DFT results

A-type Pr2O3 (P-3m1), temp. 300 K / r2SCAN meta-GGA / phonon frequency below which 50% of the heat is carried 67 1/cm / phonon frequency below which 90% of the heat is carried 274 1/cm
rhombohedral Ba3 Na1 O6 Ru1 (R-3c), temp. 600 K / r2SCAN meta-GGA / phonon frequency below which 50% of the heat is carried 47 1/cm / phonon frequency below which 90% of the heat is carried 146 1/cm
Sn5O6 (P21/c), at 600 K / r²SCAN+rVV10 / phonon frequency below which 50% of the heat is carried 40 1/cm / phonon frequency below which 90% of the heat is carried 157 1/cm
orthorhombic Fe3 O3 Se2 Sr2 (Pbam), temp. 300 K / r2SCAN meta-GGA / phonon frequency below which 50% of the heat is carried 62 1/cm / phonon frequency below which 90% of the heat is carried 215 1/cm
BaBiRuO6 (P312), at 300 K / r2SCAN meta-GGA / phonon frequency below which 50% of the heat is carried 51 1/cm / phonon frequency below which 90% of the heat is carried 138 1/cm
monoclinic ordered CaHf0.5Zr0.5O3 (P21/c), temp. 600 K / r2SCAN meta-GGA / phonon frequency below which 50% of the heat is carried 64 1/cm / phonon frequency below which 90% of the heat is carried 299 1/cm
CaSc2TiO6 (R3), at 300 K / r2SCAN meta-GGA / phonon frequency below which 50% of the heat is carried 75 1/cm / phonon frequency below which 90% of the heat is carried 193 1/cm
tetragonal Mn1 Na1 P1 (P4/nmm), temp. 300 K / r2SCAN meta-GGA / phonon frequency below which 50% of the heat is carried 71 1/cm / phonon frequency below which 90% of the heat is carried 155 1/cm
orthorhombic Ba2 S3 Zn1 (Pnma), temp. 600 K / r²SCAN+rVV10 / phonon frequency below which 50% of the heat is carried 37 1/cm / phonon frequency below which 90% of the heat is carried 91 1/cm
tetragonal Ba2CoSi2O7, temp. 300 K / r²SCAN+U / phonon frequency below which 50% of the heat is carried 41 1/cm / phonon frequency below which 90% of the heat is carried 140 1/cm
TiAl3 (I4/mmm), at 300 K / r2SCAN meta-GGA / phonon frequency below which 50% of the heat is carried 199 1/cm / phonon frequency below which 90% of the heat is carried 290 1/cm
CaY2S4 (Pnma), at 300 K / r2SCAN meta-GGA / phonon frequency below which 50% of the heat is carried 55 1/cm / phonon frequency below which 90% of the heat is carried 141 1/cm
hexagonal Mn3Ge (P63/mmc), temp. 600 K / r2SCAN meta-GGA / phonon frequency below which 50% of the heat is carried 131 1/cm / phonon frequency below which 90% of the heat is carried 200 1/cm
Cu2HgSnTe2S2 (Fmm2), at 300 K / r²SCAN+rVV10 / phonon frequency below which 50% of the heat is carried 27 1/cm / phonon frequency below which 90% of the heat is carried 90 1/cm
Al2O3 (Pbca), at 300 K / r2SCAN meta-GGA / phonon frequency below which 50% of the heat is carried 142 1/cm / phonon frequency below which 90% of the heat is carried 325 1/cm
orthorhombic Ba3 Ge2 Mg1 (Ibam), temp. 300 K / r2SCAN meta-GGA / phonon frequency below which 50% of the heat is carried 26 1/cm / phonon frequency below which 90% of the heat is carried 71 1/cm
trigonal Ca1 O6 Te1 Ti1 (P312), temp. 300 K / r2SCAN meta-GGA / phonon frequency below which 50% of the heat is carried 78 1/cm / phonon frequency below which 90% of the heat is carried 188 1/cm
ErBi2O4I (P4/mmm), at 600 K / r2SCAN meta-GGA / phonon frequency below which 50% of the heat is carried 65 1/cm / phonon frequency below which 90% of the heat is carried 315 1/cm
double perovskite Mn2FeSbO6, temp. 300 K / r²SCAN+U / phonon frequency below which 50% of the heat is carried 66 1/cm / phonon frequency below which 90% of the heat is carried 252 1/cm
monoclinic Ca5 Sn1 Te6 (C2/m), temp. 300 K / r²SCAN+rVV10 / phonon frequency below which 50% of the heat is carried 39 1/cm / phonon frequency below which 90% of the heat is carried 73 1/cm
rhombohedral K1 Pt2 S3 (R-3m), temp. 600 K / r2SCAN meta-GGA / phonon frequency below which 50% of the heat is carried 37 1/cm / phonon frequency below which 90% of the heat is carried 162 1/cm
orthorhombic Cs1 Sm1 Te3 Zn1 (Cmcm), temp. 300 K / r²SCAN+rVV10 / phonon frequency below which 50% of the heat is carried 33 1/cm / phonon frequency below which 90% of the heat is carried 84 1/cm
trigonal Eu1 Fe1 O6 Te1 (P-31c), temp. 300 K / r²SCAN+U / phonon frequency below which 50% of the heat is carried 63 1/cm / phonon frequency below which 90% of the heat is carried 225 1/cm
monoclinic Li2FeSiO4 (P21/c), temp. 600 K / r²SCAN+U / phonon frequency below which 50% of the heat is carried 66 1/cm / phonon frequency below which 90% of the heat is carried 166 1/cm